Within HSE06 with spin-orbit coupling where it matters, at 300 K, GaAl4Sb5 [Imm2] is found to have a density-of-states mass of the holes in HSE06 of 0.51 mₑ.
NdMn2Si2 [I4/mmm] was studied in r²SCAN, where its largest spin moment within a sphere without 4f moments equals 3.42 μB.
Cmcm HfSi2(021) on Cmcm InVO4(112) was studied in r2SCAN+rVV10 with HSE06 band edges (remark: this method failed a lab check: a barrier's change between two metals on one substrate), where its electron barrier equals 1.06 eV and its hole barrier equals 3.58 eV.
Within r²SCAN, Y7AsS5 [Cmcm] is found to have a band centre from the Fermi level (filled shells, S 3p) of -5.40 eV.
Within r2SCAN+rVV10 with HSE06 band edges, a vacancy on the Cd sublattice (V(Cd)) in Cu2CdSnTe2S2 [Fmm2] (growth conditions giving the lowest defect formation energy) is found to have a formation energy with Fermi level at valence band top (charge 0) of 1.31 eV, a formation energy with Fermi level at valence band top (charge -1) of 1.34 eV and a formation energy with Fermi level at valence band top (charge -2) of 1.46 eV.
Within r²SCAN, BaZrWN4 [P21/m] is found to have a theoretical band gap of 2.2 eV.
Electrons in scheelite-type scandium orthovanadate [I41/a] was studied in HSE06 + spin-orbit coupling, where its Seebeck coefficient at 300 K (doping 1e+18 per cm³) equals -750 μV/K, its Seebeck coefficient at 300 K (doping 1e+19 per cm³) equals -552 μV/K, its Seebeck coefficient at 300 K (doping 1e+20 per cm³) equals -357 μV/K and its Seebeck coefficient at 300 K (doping 1e+21 per cm³) equals -180 μV/K.
Within r²SCAN, magnesium dimolybdate (MgMo2O7) [P21/c] (T = 300 K) is found to have a median speed (heat carriers) of 2.0 km/s.
AgIn5 [Cmmm] was studied in r²SCAN, where its formation energy equals 0.0 eV/atom.
Within r2SCAN with HSE06 band edges, N on the O site (N(O)) in h-yttrium indate (Wyck. 4b, frac. coords. 1/3 2/3 0.24) is found to have a transition level above valence band (+3/+2) of 0.93 eV, a transition level below conduction band (+3/+2) of 2.64 eV, a transition level above valence band (0/-1) of 1.96 eV and a transition level below conduction band (0/-1) of 1.61 eV.
KSnCl2F [P21/m] was studied in r2SCAN+rVV10, where its field gradient Vzz (K) equals 0.61 ×10²¹ V/m², its field gradient's asymmetry (K) equals 0.13, its quadrupole coupling size (K) equals 0.896 MHz, its highest NQR line (K) equals 0.449 MHz, its field gradient Vzz (Sn) equals -18.8 ×10²¹ V/m² and its field gradient's asymmetry (Sn) equals 0.18.
LaRhPdGe2 [P4/nmm] was studied in r²SCAN, where its field gradient Vzz (Pd) equals 4.62 ×10²¹ V/m², its field gradient's asymmetry (Pd) equals 0.00, its quadrupole coupling size (Pd) equals 73.7 MHz and its highest NQR line (Pd) equals 22.1 MHz.
Within r2SCAN with HSE06 band edges, F on Se's site in Cu2B2SeS3 [C2] (in the growth that favours it most) is found to have a formation energy with Fermi level in mid gap of 1.99 eV.
GaTa52Se27 [I4] was studied in r2SCAN+D4, where its exfoliation energy equals 6.5 meV/Å².
MoFeP [Pnma] was studied in r²SCAN, where its density equals 8.48 g/cm³, its energy above competing phases equals 16 meV/atom, its cohesive energy equals 5.02 eV/atom and its states at Fermi level equals 0.37 per eV per atom.
MgNi2TeO6 [P21/c] was studied in r2SCAN+U, where its highest phonon frequency equals 802 cm-1, its highest longitudinal phonon frequency at gamma equals 802 cm-1, its mean phonon frequency equals 377 cm-1, its Debye temperature of the mean phonon frequency equals 724 K, its widest phonon gap equals 29 cm-1 and its zero point energy equals 70.2 meV/atom.